DFT results

## KTbS$_{2}$ (space group R$\bar{3}$m)
r2SCAN+rVV10 results
average K Bader charge: 0.80 e
average Tb Bader charge: 1.96 e
average S Bader charge: -1.38 e

## C$_{8}$H$_{14}$O$_{4}$ (space group P1), pressurized to 0.5 GPa
SOGGA11 results
remark: doubtful
conduction-band effective mass: 7.13 m0

## RbCuGa$_{2}$Cl$_{8}$ (space group P$\bar{3}$)
r2SCAN+rVV10 results
splitting of the top two valence bands: 0.00 eV

## Ti$_{4}$NbN$_{4}$ (space group I4/m)
rev-vdW-DF2 results
atomic volume: 10.7 Å³/atom

## stannite Cu$_{2}$HgGeS$_{4}$ (space group I$\bar{4}$2m), (110) biaxial strain, ε = +1%
DFT (PBEsol) results
lowest Γ-point phonon frequency excluding acoustic modes (imaginary reported as negative): 44.63 1/cm

## La$_{5}$V$_{2}$O$_{12}$ (space group C2/m), ferromagnetic (110) planes stacked antiferromagnetically
DFT (PBEsol) results
atomic volume: 14.7 Å³/atom

## NbPtSe$_{4}$ (space group Cm)
r2SCAN+rVV10 results
N(E$_{F}$) including spin-orbit coupling: 0.63 per eV per atom

## Rb$_{2}$Pb(SeO$_{3}$)$_{2}$ (space group R$\bar{3}$m)
r2SCAN shifted to the HSE06 gap results
long-wavelength index of refraction: 1.83
high-frequency relative permittivity: 3.36
n(589 nm): 1.87
Δn (long-wavelength limit): 0.121
birefringence value (Δn) at λ = 589 nm: 0.132
Abbe value: 30

## TiNiRhGa (space group I$\bar{4}$m2)
r2SCAN meta-GGA results
single-crystal elastic constant C11: 241 GPa
single-crystal elastic constant C12: 185 GPa
single-crystal elastic constant C13: 164 GPa
single-crystal elastic constant C33: 279 GPa
single-crystal elastic constant C44: 91.4 GPa
single-crystal elastic constant C66: 150 GPa

## NiCr$_{2}$O$_{7}$ (space group Pnma)
r2SCAN+U results
atomic volume: 16.2 Å³/atom

## MnP-type PdGe (space group Pnma), $\mathrm{Va_{Pd}}^{0}$ center, Pd-rich limit
r2SCAN meta-GGA results
energy of formation: 1.69 eV

## MgSnSbBi (space group R3m)
MVS results
calculated energy band gap: 0.00 eV

## Ta$_{2}$MoMn (space group Fm$\bar{3}$m)
r2SCAN meta-GGA results
calculated band gap including spin-orbit coupling: 0.00 eV

## GeSi$_{13}$ (space group R3m)
DFT (PBEsol) results
bulk modulus: 92 GPa

## MgCo$_{6}$As$_{2}$P$_{2}$ (space group Amm2)
r2SCAN meta-GGA results
magnetic moment: 0.00 μB/atom

## MnCuGa (space group P$\bar{6}$2m)
r2SCAN meta-GGA results
mean Bader basin volume V$_{Bader}$ of Mn: 12.2 Å^3
mean Bader basin volume V$_{Bader}$ of Cu: 14.0 Å^3
mean Bader basin volume V$_{Bader}$ of Ga: 15.1 Å^3